Simulation summary

laitakarite (Bi<sub>4</sub>Se<sub>2</sub>S); r²SCAN+rVV10; convex hull distance ΔE<sub>hull</sub>: 11 meV/atom; cohesive energy of the solid: 2.97 eV per atom; density of states at the Fermi energy: 0.08 per eV per atom; Sommerfeld parameter γ from the bare DOS at E<sub>F</sub>: 1.26 mJ/(mol K²); ρ: 8.13 g cm⁻³; energy of formation including the spin-orbit interaction: -0.254 eV per atom; vs experimental value: density 8.12 g/cm³ (laitakarite)
orthorhombic Ca<sub>2</sub>Sn<sub>3</sub> (space group Cmce, orthorhombic); r2SCAN; convex hull distance ΔE<sub>hull</sub>: 137 meV/atom; cohesive energy of the solid: 3.28 eV per atom; density of states at the Fermi energy: 0.44 per eV per atom; Sommerfeld parameter γ from the bare DOS at E<sub>F</sub>: 5.20 mJ/(mol K²); ρ: 4.90 g cm⁻³; energy of formation including the spin-orbit interaction: -0.493 eV per atom